Calculated properties

Formula	Symmetry	Method	Result
Cu9Ag	Cmmm	r2SCAN meta-GGA	interband ε2 (0.5 eV) 14; interband ε2 (0.75 eV) 3.3; interband ε2 (1 eV) 1.3; interband ε2 (1.25 eV) 0.60; interband ε2 (1.5 eV) 0.37; interband ε2 (2 eV) 7.3
Au2 Pd2 Ti1	C2/m, monoclinic	r2SCAN meta-GGA	interband ε2 (3 eV) 25; interband ε2 (5 eV) 5.1
As1 La2 Ni1	Cmcm, orthorhombic	r2SCAN+rVV10	interband ε2 (0.5 eV) 37; interband ε2 (0.75 eV) 24; interband ε2 (1 eV) 20; interband ε2 (1.25 eV) 13; interband ε2 (1.5 eV) 11; interband ε2 (2 eV) 11
Au3 La1 Sc2	P4/mmm, tetragonal	r2SCAN meta-GGA	interband ε2 (3 eV) 7.6; interband ε2 (5 eV) 7.9
Co3 Ni2	R-3m, rhombohedral	r2SCAN meta-GGA	interband ε2 (0.5 eV) 89; interband ε2 (0.75 eV) 49; interband ε2 (1 eV) 31; interband ε2 (1.25 eV) 26; interband ε2 (1.5 eV) 24; interband ε2 (2 eV) 21
PrAgAs2	Pnma	r2SCAN meta-GGA	interband ε2 (0.5 eV) 7.7; interband ε2 (0.75 eV) 12; interband ε2 (1 eV) 10; interband ε2 (1.25 eV) 14; interband ε2 (1.5 eV) 17; interband ε2 (2 eV) 16
In1 Mg1 Zr2	I4/mmm, tetragonal	r2SCAN meta-GGA	interband ε2 (3 eV) 16; interband ε2 (5 eV) 8.5
NdPt2Si2	P4/nmm	r2SCAN meta-GGA	interband ε2 (0.5 eV) 45; interband ε2 (0.75 eV) 30; interband ε2 (1 eV) 25; interband ε2 (1.25 eV) 23; interband ε2 (1.5 eV) 16; interband ε2 (2 eV) 10
Ag1 Cd3 Ga2 Y3	P-62m, hexagonal	r2SCAN meta-GGA	interband ε2 (3 eV) 12; interband ε2 (5 eV) 7.2
N1 Ni4 Zn1	C2/c, monoclinic	r2SCAN meta-GGA	interband ε2 (0.5 eV) 61; interband ε2 (0.75 eV) 42; interband ε2 (1 eV) 33; interband ε2 (1.25 eV) 28; interband ε2 (1.5 eV) 25; interband ε2 (2 eV) 19
Ba2 In1 Sn3 Zn4	P-4m2, tetragonal	r2SCAN meta-GGA	interband ε2 (3 eV) 18; interband ε2 (5 eV) 5.1
Al1 Sr1 Zn1	Cmce, orthorhombic	r2SCAN meta-GGA	interband ε2 (0.5 eV) 56; interband ε2 (0.75 eV) 48; interband ε2 (1 eV) 32; interband ε2 (1.25 eV) 28; interband ε2 (1.5 eV) 17; interband ε2 (2 eV) 4.9
Ir1 Pd3 Sn4	Pm, monoclinic	r2SCAN meta-GGA	interband ε2 (0.5 eV) 50; interband ε2 (0.75 eV) 33; interband ε2 (1 eV) 29; interband ε2 (1.25 eV) 28; interband ε2 (1.5 eV) 24; interband ε2 (2 eV) 23
Mg4Pt2Ag3	C2/m	r2SCAN meta-GGA	interband ε2 (3 eV) 7.6; interband ε2 (5 eV) 3.3
CeEuCo4Si4	P4/mmm	r2SCAN meta-GGA	interband ε2 (3 eV) 8.7; interband ε2 (5 eV) 7.9
YRhCu4	F-43m	r2SCAN meta-GGA	interband ε2 (3 eV) 9.6; interband ε2 (5 eV) 7.7
Bi5 Ca1 Y4	Immm, orthorhombic	r2SCAN+rVV10	interband ε2 (0.5 eV) 12; interband ε2 (0.75 eV) 14; interband ε2 (1 eV) 15; interband ε2 (1.25 eV) 16; interband ε2 (1.5 eV) 12; interband ε2 (2 eV) 8.4
Sc5Co4Si10	P4/mbm	r2SCAN meta-GGA	interband ε2 (3 eV) 13; interband ε2 (5 eV) 11
In5 Sn1 Sr6	Cmmm, orthorhombic	r2SCAN meta-GGA	interband ε2 (0.5 eV) 58; interband ε2 (0.75 eV) 32; interband ε2 (1 eV) 23; interband ε2 (1.25 eV) 20; interband ε2 (1.5 eV) 17; interband ε2 (2 eV) 9.2
Al2 Ba1 Mg10	Fmmm, orthorhombic	r2SCAN meta-GGA	interband ε2 (3 eV) 5.9; interband ε2 (5 eV) 1.3
N1 Ta1 Zr1	P4/nmm, tetragonal	r2SCAN meta-GGA	interband ε2 (3 eV) 7.9; interband ε2 (5 eV) 7.6
Ru4 Sc1 Zr3	R-3m, rhombohedral	r2SCAN meta-GGA	interband ε2 (0.5 eV) 13; interband ε2 (0.75 eV) 18; interband ε2 (1 eV) 13; interband ε2 (1.25 eV) 21; interband ε2 (1.5 eV) 28; interband ε2 (2 eV) 21
Cu1 Ni1 Te1	F-43m, cubic	r2SCAN meta-GGA	interband ε2 (3 eV) 16; interband ε2 (5 eV) 8.2
Co1 Pd1 Zn1 Zr1	F-43m, cubic	r2SCAN meta-GGA	interband ε2 (0.5 eV) 63; interband ε2 (0.75 eV) 36; interband ε2 (1 eV) 27; interband ε2 (1.25 eV) 26; interband ε2 (1.5 eV) 22; interband ε2 (2 eV) 19